First-principles data

NbNiSi (F4̄3m) by AM05 → unit cell volume (12 atoms) 176.8 Å³
RbV₂O₅ (Pmmn) by PBEsol → unit cell volume 246.2 Å³, number of formula units Z 2, volume per atom 15.39 Å³
zinc disulfide (Pa3̄) by vdW-DF3-opt2 → unit cell volume 210.0 Å³, number of atoms in the cell 12
LiCuF₅ (C2/c) by r²SCAN → unit cell volume 343.0 Å³, number of atoms in the cell 28
TlTeF₅ (Pnma) by r²SCAN+rVV10 → unit cell volume (28 atoms) 466.5 Å³
CaLa₃Al₈ (P3m1) by r²SCAN → unit cell volume 266.6 Å³, number of atoms in the cell 12, volume per atom 22.22 Å³
KSeO4 (P-1) by r²SCAN → unit cell volume (12 atoms) 205.4 Å³
SnGeS₄ (P2/m) by PBE+D3(BJ) → unit cell volume 125.3 Å³, number of atoms in the cell 6